Computed values

ZnS (space group P3m1) / r²SCAN / unit cell volume 939.8 Å³ / number of atoms in the cell 48
Ca3SeTe2 (space group Immm) / vdW-DF3-opt2 / unit cell volume 355.4 Å³ / number of atoms in the cell 12
tetragonal GaAgS2 / GGA-PBE / unit cell volume 357.4 Å³ / number of atoms in the cell 16
NiAu4Cu5 (space group P4/mmm) / MACE-MPA-0 (machine-learned potential) / unit cell volume (Z = 1) 143.7 Å³
AgCN (space group P6mm) / optB88-vdW (remark: doubtful: it relaxed to a cell whose proportions differ from the given one's by over 8%) / unit cell volume 53.30 Å³ / number of atoms in the cell 3
Ti2SnGeO8 (space group Cmmm) / r²SCAN / unit cell volume 254.4 Å³ / number of atoms in the cell 24
Ni4Co (space group Immm) / GGA-PBEsol / unit cell volume (10 atoms) 103.7 Å³
NaBe2BO3F2 (space group P321) / r²SCAN / unit cell volume (9 atoms) 101.2 Å³
InCdLi2 (space group Fm-3m) / LDA / unit cell volume (16 atoms) 269.2 Å³ / volume per atom 16.82 Å³
half-Heusler BiPdGd / HSE / unit cell volume 303.8 Å³ / number of formula units Z 4 / volume per atom 25.32 Å³
CsGeI2Br (space group Pmm2) / PET-OMat-S (machine-learned potential) / unit cell volume 204.1 Å³ / number of atoms in the cell 5
C15 V2Ta (space group Fd-3m) / r2SCAN-L / unit cell volume 361.0 Å³ / number of formula units Z 8
Cu2TeCl (space group I-42d) / r2SCAN+rVV10 / unit cell volume (16 atoms) 354.2 Å³
FeAgK2F6 (space group Fm-3m) / SevenNet-0 (machine-learned potential) (remark: not the ground state) / unit cell volume (40 atoms) 665.2 Å³ / volume per atom 16.63 Å³
Pb2GeMgTe4 (space group Cmmm) / r²SCAN / unit cell volume (Z = 2) 499.3 Å³ / volume per atom 31.21 Å³
hexagonal close-packed Ir / LDA / unit cell volume 27.64 Å³ / number of atoms in the cell 2